Simulation summary

monazite lanthanum orthophosphate, at 300 K / r2SCAN / heat-carrier mean free path (median): 20 nm / median v_g (heat carriers): 2.7 km s⁻¹ / median heat-carrier lifetime: 6.3 ps
film of Ima2 Ca2Ga2O5(010) on R3c BiAlO3(11-20) / r2SCAN+rVV10 / d_min (film–substrate): 1.85 Å
NbPtSi in Imma / r2SCAN / density: 11.69 g/cm³ / average nearest-neighbor distance: 2.603 Å / lattice parameter a: 5.046 Å / unit cell dimension b: 5.172 Å / unit-cell parameter c: 6.883 Å / average Pt-site bond length (6 nearest neighbors): 2.525 Å
orthorhombic MgB12C2, vacant C site / DD-RSH-CAM / (+2/+1) defect level above the top of the valence band: 0.36 eV / (+2/+1) defect level below the bottom of the conduction band: 2.70 eV / (+1/0) defect level above the top of the valence band: 0.81 eV / (+1/0) defect level below the bottom of the conduction band: 2.25 eV / (0/-1) defect level above the top of the valence band: 1.66 eV / (0/-1) defect level below the bottom of the conduction band: 1.41 eV